DFT results

Crystal & Symmetry & System & Functional & Result \\
\hline
Zr3B4 & Immm & - & HSE06 hybrid DFT & density of states within about 0.4 eV of the Fermi level 0.354 states/eV per atom \\
Sr$_2$RuNbO$_6$ & Fm$\bar{3}$m & Pd dopant on a Ru site (PdRu), 1/4 substitution & rSCAN & density of states within about 0.4 eV of the Fermi level 0.263 states/eV per atom \\
Sc$_8$AsPBi$_6$ & Immm & - & GGA-PBEsol & density of states within about 0.4 eV of the Fermi level 0.287 states/eV per atom \\
YCuP & P6$_3$/mmc & neutral Cu on the P site (CuP), supercell of 24 atoms & mBEEF & density of states within about 0.4 eV of the Fermi level 0.532 states/eV per atom \\
Pt$_6$Zn$_8$Al & R$\bar{3}$ & neutral interstitial H (H$_{i}$), supercell of 30 atoms & HSE06 hybrid DFT & density of states within about 0.4 eV of the Fermi level 0.309 states/eV per atom \\
Nb10Mo & C2/m & at 6 GPa & HSE06 hybrid DFT & density of states within about 0.4 eV of the Fermi level 0.992 states/eV per atom \\
HfPt$_2$NiSi$_4$ & Pm & neutral Pt-site vacancy (VPt) (10-fold site), supercell of 32 atoms & v2-sregTM & density of states within about 0.4 eV of the Fermi level 0.370 states/eV per atom \\
NbCo$_2$Sn & Pmma & - & DFT-LDA & density of states within about 0.4 eV of the Fermi level 0.884 states/eV per atom; spin polarisation near the Fermi level -9.03 %; largest spin moment on one atom 0.516 μB \\